According to r2SCAN+rVV10, OsW2Te4 [C2/m] (remark: the magnetic order is undecided) has a total magnetic moment per formula unit of 0.00 Bohr magnetons.
According to r2SCAN+U, CrSnIrO6 [P4_2nm] has a total magnetic moment per formula unit of 1.00 Bohr magnetons.
At the MS2 level, CdCoOS [P4/nmm] (remark: another spin order may be lower) shows a total magnetic moment per formula unit of 2.44 Bohr magnetons.
At the r2SCANh level, MgBeS2 [I-42d] shows a total magnetic moment per formula unit of 0.00 Bohr magnetons.